Computed values

PBE run on Si2GeN4 (space group Imma) finished: conventional cell volume (28 atoms) = 252.8 Å³
PBE run on FeCoB2 (space group Pmc21) finished: cell volume V (8 atoms) = 62.80 Å³, volume per atom = 7.850 Å³